Computed values

r²SCAN gives SrPd$_3$AuIn (space group P$\bar{6}$m2) an electron occupation of the 5p subshell per indium atom of 2.1 and an occupied In 5p band center relative to the Fermi level of -3.19 eV.

r²SCAN+rVV10 gives CaLa$_3$Sb$_4$ (space group Pm$\bar{3}$m) an atomic volume of 34.3 Å^3/atom.